[Stillinger-Weber (force field)] CdHgZn2Te4 [Pm]: volume of the conventional unit cell = 247.6 Å³, number of formula units Z = 1
[DFT-PBE] Na₂OsO₄ [P6̄2m]: volume of the conventional unit cell (21 atoms) = 260.4 Å³, volume per atom = 12.40 Å³
[r2SCAN+U] FeInCrF6 [I-4m2]: volume of the conventional unit cell (Z = 2) = 260.6 Å³, volume per atom = 14.48 Å³
[DFT-PBEsol] SrPtWO₆ [P312]: volume of the conventional unit cell (Z = 1) = 126.6 Å³, volume per atom = 14.06 Å³
[HISS+SOC] As₃AlN₃P [P3m1]: volume of the conventional unit cell (Z = 1) = 145.2 Å³, volume per atom = 18.15 Å³
[MACE-MPA-0 (machine-learned potential)] LaCeY₆Ag₄ [I4/mmm]: volume of the conventional unit cell = 655.2 Å³, number of formula units Z = 2
[DFT-r2SCAN] TcSi24O47 [P1]: volume of the conventional unit cell = 925.2 Å³, number of formula units Z = 1, volume per atom = 12.85 Å³
[MACE-MPA-0 (machine-learned potential)] CoPdSi₂ [P2₁/m]: volume of the conventional unit cell = 105.1 Å³, number of formula units Z = 2, volume per atom = 13.14 Å³
[r2SCAN+rVV10] rock-salt PbSe [Fm-3m]: volume of the conventional unit cell = 231.7 Å³, number of atoms in the cell = 8
[PET-MAD-S 1.6+D3(BJ) (machine-learned potential)] Cs₂Ga₂Cl₃F₃ [R3m]: volume of the conventional unit cell (hexagonal axes, Z = 3) = 706.5 Å³
[DFT-r2SCAN] InNiBi [F4̄3m]: volume of the conventional unit cell (Z = 4) = 260.2 Å³
[DFT-r2SCAN] SrTiPd₂ [P4/mmm]: volume of the conventional unit cell = 80.08 Å³, number of formula units Z = 1
[DFT-r2SCAN] Na3Nb5O10 [Amm2]: volume of the conventional unit cell (36 atoms) = 448.2 Å³
[DFT-r2SCAN] Sc₃Zn₂In₄ [C2/m]: volume of the conventional unit cell (Z = 2) = 373.5 Å³
[MACE-MPA-0 (machine-learned potential)] Zn₅S₃SeTe [R3m]: volume of the conventional unit cell (hexagonal axes, 30 atoms) = 678.4 Å³
[r2SCAN+rVV10] AuAlS₂ [P6₃/mmc]: volume of the conventional unit cell (8 atoms) = 153.0 Å³
[rev-vdW-DF2] WVMo2Se8 [Cm]: volume of the conventional unit cell = 484.3 Å³, number of atoms in the cell = 24, volume per atom = 20.18 Å³
[r2SCAN+U+rVV10] CaCoSi₂O₆ [C2/c]: volume of the conventional unit cell = 440.0 Å³, number of atoms in the cell = 40
[DFT-PBEsol] TaTiGe2Si2 [C2]: volume of the conventional unit cell = 177.9 Å³, number of atoms in the cell = 12, volume per atom = 14.83 Å³
[DFT-PBEsol] Lu₃TlC [Pm3̄m]: volume of the conventional unit cell (5 atoms) = 105.0 Å³, volume per atom = 21.00 Å³
[GAM] GdOH [R3̄m]: volume of the conventional unit cell (hexagonal axes, 18 atoms) = 252.3 Å³, volume per atom = 14.02 Å³
[r2SCAN+rVV10] GeCl2 [C2/c]: volume of the conventional unit cell (Z = 4) = 315.8 Å³
[DFT-r2SCAN] Mn₂FeGe [Cmcm]: volume of the conventional unit cell = 206.9 Å³, number of formula units Z = 4
[DFT-r2SCAN] Mn₂Co [I4/mmm]: volume of the conventional unit cell = 75.42 Å³, number of formula units Z = 2
[DFT-r2SCAN] YPd₂Ge₂ [I4/mmm]: volume of the conventional unit cell = 182.6 Å³, number of atoms in the cell = 10
[DFT-r2SCAN] Y₂ScZrAs₄ [P2/m]: volume of the conventional unit cell = 178.8 Å³, number of atoms in the cell = 8
[DFT-r2SCAN] Heusler Ru2MnGa [Fm-3m]: volume of the conventional unit cell (16 atoms) = 211.7 Å³
[HISS] SrZnInSi₂ [Imm2]: volume of the conventional unit cell = 215.0 Å³, number of formula units Z = 2, volume per atom = 21.50 Å³
[DFT-r2SCAN] SrPtO3 [Cmcm]: volume of the conventional unit cell (Z = 4) = 249.2 Å³
[SCAN] TaCo₂Cu [P4/mmm]: volume of the conventional unit cell (4 atoms) = 47.43 Å³, volume per atom = 11.86 Å³
[PET-OMat-S (machine-learned potential)] PtNi₂ [Immm]: volume of the conventional unit cell (Z = 2) = 75.27 Å³
[DFT-PBEsol] ZrFe₄Si₂ [P4₂/mnm]: volume of the conventional unit cell = 172.9 Å³, number of formula units Z = 2